formula	symmetry	case	functional	result
SnGeSc4S8	R3m	-	PET-MAD-S 1.6 (machine-learned potential)	polycrystalline shear modulus in the Voigt-Reuss-Hill approximation 18.35 GPa; Hill Young's modulus E_H 50.10 GPa; C11 96.83 GPa; C12 46.59 GPa; C13 44.04 GPa; C33 96.16 GPa
GeNbTa	Fmmm, No. 69	on the lattice of TaNbSi	HSE	electronic density of states near the Fermi level (within about 0.2 eV) 0.469 states/eV per atom
Y2RuIr3Ga4	P-4m2	-	r²SCAN	computed VBM–CBM gap 0.00 eV
In5Sn	R32, No. 155	-	r²SCAN	mass density 7.20 g cm⁻³
In3SiSr4	Pmm2, No. 25	-	r²SCAN	free-carrier plasma frequency 1.53 eV; RMS Fermi velocity 3.35 ×10⁵ m/s; interconnect figure of merit ρλ 79.8 ×10⁻¹⁶ Ω m²; lowest plasma frequency ω_p 0.50 eV; ω_p,max 1.93 eV; ρ_0λ along the best axis 50.9 ×10⁻¹⁶ Ω m²
TiAuIn	F-43m	-	HSE	computed E_g^dir 1.16 eV; computed fundamental gap including spin–orbit effects 0.67 eV; computed smallest same-k valence-to-conduction gap with SOC 1.07 eV
BiCaNSr2	P4/mmm, No. 123	-	r²SCAN+rVV10	u_rms of N along c at 298 K 0.089 Å; root mean square atomic displacement (N, ⊥ c, 298 K) 0.085 Å
F6HfV(01-12) surface	R-3, No. 148	-	r²SCAN	surface ionization potential 4.65 eV